When CeGdAs in I4/mmm is calculated with DFT-r2SCAN, the largest atom-resolved magnetic moment is 7.26 μ_B, the saturation magnetisation μ_0M_s is 1.08 T and the magnitude of the spin polarisation of the Fermi-level density of states is 46 %.
We ran DFT-r2SCAN on BeCa2Ir3 in R-3m and found that its largest atom-resolved magnetic moment is 0.20 μ_B, its saturation magnetisation μ_0M_s is 0.06 T, its magnitude of the spin polarisation of the Fermi-level density of states is 39 % and its min(E_non-FM) − E_FM is -1 meV per magnetic atom.
When spessartine (Al2Mn3O12Si3) is calculated with r2SCAN+U, the largest atom-resolved magnetic moment is 4.36 μ_B, the saturation magnetisation μ_0M_s is 0.00 T and the min(E_non-FM) − E_FM is -3 meV per magnetic atom.
We ran DFT-r2SCAN on O3-CrKO2 and found that its largest atom-resolved magnetic moment is 2.44 μ_B, its saturation magnetisation μ_0M_s is 0.00 T and its min(E_non-FM) − E_FM is -11.3 meV per magnetic atom.
We ran DFT-r2SCAN on Co3Si in Fm-3m and found that its largest atom-resolved magnetic moment is 1.81 μ_B, its saturation magnetisation μ_0M_s is 1.18 T, its magnitude of the spin polarisation of the Fermi-level density of states is 53 % and its min(E_non-FM) − E_FM is 132.6 meV per magnetic atom.
We ran r2SCAN+U on Cl5CoRb3 in I4/mcm (remark: the magnetic order is undecided) and found that its largest atom-resolved magnetic moment is 2.58 μ_B, its saturation magnetisation μ_0M_s is 0.13 T and its min(E_non-FM) − E_FM is 0.0 meV per magnetic atom.
We ran DFT-r2SCAN on Ru2Y in Fd-3m (remark: the magnetic order is undecided) and found that its largest atom-resolved magnetic moment is 0.20 μ_B, its saturation magnetisation μ_0M_s is 0.07 T, its magnitude of the spin polarisation of the Fermi-level density of states is 44 % and its min(E_non-FM) − E_FM is 3 meV per magnetic atom.
We ran r2SCAN+U+rVV10 on F9Mn2Rb3 in C2 (remark: the magnetic order is undecided) and found that its largest atom-resolved magnetic moment is 3.22 μ_B, its saturation magnetisation μ_0M_s is 0.42 T and its min(E_non-FM) − E_FM is 0.1 meV per magnetic atom.
When Ag2NaO4Rb2 in Cmcm is calculated with DFT-r2SCAN, the largest atom-resolved magnetic moment is 0.37 μ_B, the saturation magnetisation μ_0M_s is 0.00 T and the min(E_non-FM) − E_FM is -29 meV per magnetic atom.
When Gd3MgRu2 in P4/mmm is calculated with DFT-r2SCAN, the largest atom-resolved magnetic moment is 7.15 μ_B, the saturation magnetisation μ_0M_s is 1.82 T, the magnitude of the spin polarisation of the Fermi-level density of states is 1 % and the min(E_non-FM) − E_FM is 6 meV per magnetic atom.
We ran r2SCAN+U on Co6Li13O20Ru in P2 and found that its largest atom-resolved magnetic moment is 1.12 μ_B, its saturation magnetisation μ_0M_s is 0.11 T, its magnitude of the spin polarisation of the Fermi-level density of states is 39 % and its min(E_non-FM) − E_FM is -196 meV per magnetic atom.
When Cl6MgNiTl2 in P4/mmm is calculated with r2SCAN+rVV10, the largest atom-resolved magnetic moment is 1.54 μ_B, the saturation magnetisation μ_0M_s is 0.00 T and the min(E_non-FM) − E_FM is -183 meV per magnetic atom.
We ran DFT-r2SCAN on Ga2Mn in I4/mmm and found that its largest atom-resolved magnetic moment is 3.29 μ_B, its saturation magnetisation μ_0M_s is 0.84 T, its magnitude of the spin polarisation of the Fermi-level density of states is 12 % and its min(E_non-FM) − E_FM is 54 meV per magnetic atom.
When BiLaMn2O6 in R3 is calculated with DFT-PBE, the largest atom-resolved magnetic moment is 3.40 μ_B, the saturation magnetisation μ_0M_s is 0.76 T, the magnitude of the spin polarisation of the Fermi-level density of states is 100 % and the min(E_non-FM) − E_FM is 34 meV per magnetic atom.
We ran r2SCAN+U+rVV10 on VO in Amm2 and found that its largest atom-resolved magnetic moment is 2.13 μ_B, its saturation magnetisation μ_0M_s is 0.00 T and its min(E_non-FM) − E_FM is -470 meV per magnetic atom.
When AlFe3Ir4 in P-3m1 is calculated with DFT-r2SCAN, the largest atom-resolved magnetic moment is 3.39 μ_B, the saturation magnetisation μ_0M_s is 0.18 T, the magnitude of the spin polarisation of the Fermi-level density of states is 9 % and the min(E_non-FM) − E_FM is -104 meV per magnetic atom.
We ran r2SCAN+U on As2FeKO7 in P2_1 and found that its largest atom-resolved magnetic moment is 4.08 μ_B, its saturation magnetisation μ_0M_s is 0.00 T and its min(E_non-FM) − E_FM is -18 meV per magnetic atom.
We ran r2SCAN+U on BCoCsO4 in P1 and found that its largest atom-resolved magnetic moment is 2.90 μ_B, its saturation magnetisation μ_0M_s is 0.00 T and its min(E_non-FM) − E_FM is -22 meV per magnetic atom.
When I8Mn3Na2 in R-3m is calculated with r2SCAN+U, the largest atom-resolved magnetic moment is 4.65 μ_B, the saturation magnetisation μ_0M_s is 0.00 T and the min(E_non-FM) − E_FM is -1 meV per magnetic atom.
When CoMoO6V in P4_2nm is calculated with r2SCAN+rVV10, the largest atom-resolved magnetic moment is 2.55 μ_B, the saturation magnetisation μ_0M_s is 0.25 T and the magnitude of the spin polarisation of the Fermi-level density of states is 100 %.
We ran DFT-r2SCAN on CrBe2C2 in P63/mmc and found that its largest atom-resolved magnetic moment is 1.09 μ_B, its saturation magnetisation μ_0M_s is 0.00 T, its magnitude of the spin polarisation of the Fermi-level density of states is 0.0 % and its min(E_non-FM) − E_FM is -37.8 meV per magnetic atom.
When Hg2CmF7 in Aem2 is calculated with DFT-r2SCAN, the largest atom-resolved magnetic moment is 6.41 μ_B, the saturation magnetisation μ_0M_s is 0.00 T and the min(E_non-FM) − E_FM is -3 meV per magnetic atom.
When La2Co2O5 in Ima2 is calculated with DFT-HSE06, the largest atom-resolved magnetic moment is 2.52 μ_B, the saturation magnetisation μ_0M_s is 0.00 T and the min(E_non-FM) − E_FM is -49 meV per magnetic atom.
We ran DFT-r2SCAN on Mn5Rb2S6 in Cm and found that its largest atom-resolved magnetic moment is 3.99 μ_B, its saturation magnetisation μ_0M_s is 0.00 T and its min(E_non-FM) − E_FM is -348 meV per magnetic atom.
When AsFeO4 in P2_1/c is calculated with r2SCAN+U, the largest atom-resolved magnetic moment is 3.99 μ_B, the saturation magnetisation μ_0M_s is 0.00 T and the min(E_non-FM) − E_FM is -70 meV per magnetic atom.
When Cl2Mn3 in P-3m1 is calculated with DFT-r2SCAN (remark: the magnetic order is undecided), the largest atom-resolved magnetic moment is 4.15 μ_B, the saturation magnetisation μ_0M_s is 0.00 T, the magnitude of the spin polarisation of the Fermi-level density of states is 0.0 % and the min(E_non-FM) − E_FM is -262 meV per magnetic atom.
When In4O14ReV3 in R-3m is calculated with r2SCAN+U, the largest atom-resolved magnetic moment is 1.36 μ_B, the saturation magnetisation μ_0M_s is 0.00 T and the min(E_non-FM) − E_FM is -1.3 meV per magnetic atom.
When MnScO(AsO4) in C2/c is calculated with r2SCAN+U, the largest atom-resolved magnetic moment is 4.26 μ_B, the saturation magnetisation μ_0M_s is 0.00 T and the min(E_non-FM) − E_FM is -13 meV per magnetic atom.
We ran DFT-r2SCAN on Cr2NiSSe3 in Cm and found that its largest atom-resolved magnetic moment is 2.79 μ_B, its saturation magnetisation μ_0M_s is 0.00 T and its min(E_non-FM) − E_FM is -40 meV per magnetic atom.
When K3Mn10Ge2As5 in P4mm is calculated with DFT-r2SCAN, the largest atom-resolved magnetic moment is 4.00 μ_B, the saturation magnetisation μ_0M_s is 0.00 T, the magnitude of the spin polarisation of the Fermi-level density of states is 0.0 % and the min(E_non-FM) − E_FM is -299 meV per magnetic atom.
When InNa7S3 in P4/nmm is calculated with r2SCAN+rVV10, the largest atom-resolved magnetic moment is 0.09 μ_B, the saturation magnetisation μ_0M_s is 0.00 T, the magnitude of the spin polarisation of the Fermi-level density of states is 0.0 % and the min(E_non-FM) − E_FM is 5 meV per magnetic atom.
We ran r2SCAN+U on Cl6LiMnW in R3 (remark: the magnetic order is undecided) and found that its largest atom-resolved magnetic moment is 4.48 μ_B, its saturation magnetisation μ_0M_s is 0.11 T and its min(E_non-FM) − E_FM is -6 meV per magnetic atom.